{"formula": "Ag3GeTe4", "sg": "I-42m", "xc": "r²SCAN+rVV10", "bare intraband plasma frequency ħω_p [eV]": 2.71, "smallest principal Drude plasma energy ħω_p [eV]": 2.66, "lowest plasmon excitation energy [eV]": 13.41, "solar absorptance of an opaque sample [%]": 69, "visible light transmission (VLT) through a 10 nm film [%]": 66, "spectral extent of optical hyperbolicity [eV]": 0.00}
{"formula": "CdZn4Se4S(11-20) surface", "sg": "R3m", "xc": "r²SCAN+rVV10", "surface formation energy [J/m2]": 0.6}
{"formula": "intermetallic Sc2CoSn6", "sg": "Cmmm", "xc": "r2SCAN", "elastic tensor component C11 [GPa]": 144, "elastic tensor component C12 [GPa]": 35.1, "elastic tensor component C13 [GPa]": 68.0, "elastic tensor component C22 [GPa]": 120, "elastic tensor component C23 [GPa]": 40.7, "elastic tensor component C33 [GPa]": 128}
{"formula": "sodium copper indium telluride NaCuIn2Te4", "sg": "I-4", "xc": "r²SCAN+rVV10", "m_e* (DOS) [m_e]": 0.11, "effective conduction band density of states (300 K) [cm⁻³]": 9.4e+17, "energy separation between the two lowest conduction bands [eV]": 1.35, "hole effective mass [m_e]": 0.86, "valence band DOS mass [m_e]": 1.3, "effective valence band density of states (300 K) [cm⁻³]": 3.9e+19}
{"formula": "strontium titanium oxide SrTiO3", "sg": "R-3c", "case": "electron transport", "xc": "r²SCAN with spin–orbit coupling", "thermopower S with 1e+18 carriers/cm³ at 900 K [μV K⁻¹]": -761, "thermopower S with 1e+19 carriers/cm³ at 900 K [μV K⁻¹]": -563, "thermopower S with 1e+20 carriers/cm³ at 900 K [μV K⁻¹]": -366, "thermopower S with 1e+21 carriers/cm³ at 900 K [μV K⁻¹]": -176}
{"formula": "In2(CN2)3", "sg": "R-3c", "xc": "r²SCAN with HSE06 band edges", "p-type pinning level above the valence band edge [eV]": 1.42, "n-type doping limit below the CBM [eV]": -0.34}
{"formula": "intermetallic Zr2AgSn", "sg": "P4/mmm", "xc": "r2SCAN", "Sn 5p electron count per atom (filled states)": 3.1, "Sn 5p-band center vs. E_F (occupied states) [eV]": -2.91}
{"formula": "2H-WSe2", "sg": "P63/mmc", "experiment": "static permittivity = 16 (in the basal plane)", "xc": "r2SCAN", "average electronic contribution to the dielectric constant": 11.70, "average total dielectric constant (electronic + ionic)": 11.9, "average polar optical phonon energy ħω_po [meV]": 32, "average phonon energy [meV]": 24}